According to Boltzmann equation in r2SCAN+rVV10, orthorhombic Hg2CdSe3 (#44) (temperature: 300) has a mean width of the phonons, as a share of their frequency, in r2SCAN with dispersion forces at 300 K of 10.1 %.